With GGA-PBEsol, we obtain for a (11-20)-oriented surface of LuFrS2 (R-3m) (d_slab = 9.9 Å) an E_surf of 0.56 J m-2.

Calculations on the (10-14) surface of YScN2 (R-3m) with r2SCAN meta-GGA yield an E_surf of 1.16 J m-2.

With r2SCAN meta-GGA, we obtain for the (111) surface of cubic ReO3 (Pm-3m) (ending in half a plane of O over Re) an E_surf of 0.87 J m-2.

With r2SCAN meta-GGA, we obtain for a (120)-oriented surface of Cu2AgPS4 (Pmn21) an E_surf of 0.22 J m-2.